First-principles data

- Ba₂FeO₆Sn [P4/mmm, #123]: PET-OMat-S (machine-learned potential) unit-cell volume 139.7 Å³, number of formula units Z 1
- HfS₃Te₃TiZr [P1, #1]: BEEF-vdW volume of the unit cell (9 atoms) 254.3 Å³